First-principles data

crystal & symmetry & method & result & observed \\
\hline
YTiNi₂ & #123 & DFT-r2SCAN & shear modulus 44.9 GPa; Young's modulus E 120 GPa; ν 0.33; crystal density 6.58 g/cc; bulk modulus of elasticity 120 GPa; elastic anisotropy (universal index) 0.59 & - \\
VPd₉In₂ & #123 & DFT-r2SCAN & shear modulus 56.7 GPa; Young's modulus E 153 GPa; ν 0.35; crystal density 11.1 g/cc; bulk modulus of elasticity 165 GPa; elastic anisotropy (universal index) 1.2 & - \\
Zr₆CN₂ & #162 & DFT-r2SCAN & shear modulus 77 GPa & - \\
ScRh₂Si & #63 & DFT-r2SCAN & shear modulus 77.3 GPa; Young's modulus E 203 GPa; ν 0.31; crystal density 7.77 g/cc; bulk modulus of elasticity 176 GPa; elastic anisotropy (universal index) 0.32 & - \\
CuAl₂AsSe₂ & #119 & DFT-r2SCAN & shear modulus 34.7 GPa; Young's modulus E 89.9 GPa; ν 0.30; crystal density 4.40 g/cc; bulk modulus of elasticity 73.2 GPa; elastic anisotropy (universal index) 0.64 & - \\
CsMo(SO₄)₂ & #147 & r²SCAN+U & shear modulus 18.8 GPa; Young's modulus E 45.9 GPa; ν 0.22; crystal density 3.66 g/cc; bulk modulus of elasticity 26.5 GPa; elastic anisotropy (universal index) 0.54 & - \\
Bi2Sn4Se7 & C2/m & r²SCAN+rVV10 & shear modulus 19.9 GPa; Young's modulus E 50.7 GPa; ν 0.28; crystal density 6.49 g/cc; bulk modulus of elasticity 36.4 GPa; elastic anisotropy (universal index) 5.1 & Bi2Sn4Se7 (cubic, Fm-3m): density 6.254 g/cm³ (298 K) \\
PbMn₂F₆ & #31 & r²SCAN+U & shear modulus 16 GPa; Young's modulus E 44 GPa & - \\
ordered Cd₀.₁₂₅Zn₀.₈₇₅Se & #216 & DFT-r2SCAN & shear modulus 27 GPa; Young's modulus E 71 GPa & - \\
RbZnIn₂P₃ & #40 & DFT-r2SCAN & shear modulus 20 GPa; Young's modulus E 52 GPa & - \\
Pd₅CuAl₂ & #55 & DFT-r2SCAN & shear modulus 60.9 GPa; Young's modulus E 164 GPa; ν 0.35; crystal density 9.60 g/cc; bulk modulus of elasticity 178 GPa; elastic anisotropy (universal index) 1.0 & - \\
YCoIrGe₂ & #119 & DFT-r2SCAN & shear modulus 73.8 GPa; Young's modulus E 188 GPa; ν 0.27; crystal density 9.64 g/cc; bulk modulus of elasticity 136 GPa; elastic anisotropy (universal index) 0.11 & - \\
AlSiPS & #156 & r²SCAN+rVV10 & shear modulus 22.7 GPa; Young's modulus E 56.5 GPa; ν 0.25; crystal density 2.29 g/cc; bulk modulus of elasticity 25.8 GPa; elastic anisotropy (universal index) 8.5 & - \\
Ni2Ir & Immm & DFT-r2SCAN & shear modulus 118 GPa; Young's modulus E 306 GPa; ν 0.30; crystal density 14.3 g/cc; bulk modulus of elasticity 251 GPa; elastic anisotropy (universal index) 0.68 & - \\
Sc3GaC & Pm-3m & DFT-r2SCAN & shear modulus 93.6 GPa; Young's modulus E 218 GPa; ν 0.16; crystal density 4.04 g/cc; bulk modulus of elasticity 108 GPa; elastic anisotropy (universal index) 0.05 & - \\
Er₃O₄I & #123 & DFT-r2SCAN & shear modulus 28 GPa; Young's modulus E 74 GPa & - \\
elpasolite K₂NaInF₆ & - & DFT-r2SCAN & shear modulus 25.6 GPa; Young's modulus E 64.9 GPa; ν 0.27; crystal density 3.52 g/cc; bulk modulus of elasticity 46.4 GPa; elastic anisotropy (universal index) 0.60 & - \\
Mn₄IrCu₃ & #99 & DFT-r2SCAN & shear modulus 68 GPa; Young's modulus E 174 GPa & - \\
Pd6Au5Bi & Immm & DFT-r2SCAN & shear modulus 37.2 GPa; Young's modulus E 103 GPa; ν 0.39; crystal density 15.1 g/cc; bulk modulus of elasticity 154 GPa; elastic anisotropy (universal index) 2.0 & - \\
L21 GdAg₂In & - & DFT-r2SCAN & shear modulus 26 GPa; Young's modulus E 71 GPa & - \\
KMn₂(PO₄)₃ & #198 & r²SCAN+U & shear modulus 75 GPa; Young's modulus E 185 GPa & - \\
Sc₃Bi₂Se & #12 & r²SCAN+rVV10 & shear modulus 42.6 GPa; Young's modulus E 107 GPa; ν 0.25; crystal density 7.14 g/cc; bulk modulus of elasticity 71.5 GPa; elastic anisotropy (universal index) 0.88 & - \\
CsTiO(NO₃)₃ & #4 & r²SCAN+rVV10 & shear modulus 6 GPa; Young's modulus E 17 GPa & - \\
MnPt₅Si & #123 & DFT-r2SCAN & shear modulus 85.2 GPa; Young's modulus E 227 GPa; ν 0.33; crystal density 16.5 g/cc; bulk modulus of elasticity 222 GPa; elastic anisotropy (universal index) 0.39 & - \\
NaPd₃InSn & #156 & DFT-r2SCAN & shear modulus 42 GPa; Young's modulus E 109 GPa & - \\
La6Ir2Se3S & C2/m & r²SCAN+rVV10 & shear modulus 31.9 GPa; Young's modulus E 83.5 GPa; ν 0.31; crystal density 7.46 g/cc; bulk modulus of elasticity 71.7 GPa; elastic anisotropy (universal index) 0.28 & - \\
Y₂Fe₂Al₂C & #12 & DFT-r2SCAN & shear modulus 55.8 GPa; Young's modulus E 139 GPa; ν 0.25; crystal density 4.87 g/cc; bulk modulus of elasticity 91.0 GPa; elastic anisotropy (universal index) 0.93 & - \\
ScAlTeO₆ & #163 & DFT-r2SCAN & shear modulus 103 GPa; Young's modulus E 261 GPa; ν 0.26; crystal density 5.04 g/cc; bulk modulus of elasticity 178 GPa; elastic anisotropy (universal index) 0.23 & - \\
Ti₃Ni₂Zn₃ & #123 & DFT-r2SCAN & shear modulus 55 GPa; Young's modulus E 144 GPa & - \\
Co₄Ni₄Pt & #139 & DFT-r2SCAN & shear modulus 102 GPa; Young's modulus E 265 GPa; ν 0.30; crystal density 11 g/cc; bulk modulus of elasticity 226 GPa; elastic anisotropy (universal index) 1.1 & - \\
LaRh₅Ge₂ & #71 & DFT-r2SCAN & shear modulus 57.4 GPa; Young's modulus E 155 GPa; ν 0.35; crystal density 9.89 g/cc; bulk modulus of elasticity 168 GPa; elastic anisotropy (universal index) 0.63 & - \\
YCrB4 & Pbam & DFT-r2SCAN & shear modulus 211 GPa; Young's modulus E 471 GPa; ν 0.11; crystal density 5.18 g/cc; bulk modulus of elasticity 202 GPa; elastic anisotropy (universal index) 0.06 & density 5.14 g/cm³ (YCrB4 type) \\